DFT results

We ran the study of adsorption in the RPA (on RPBE's orbitals and structures) on the (110) surface of NaAg5In (I-4m2) (sites: 2) and found that its E_top − E_other for CO (RPA, most favorable other site) is -0.22 eV.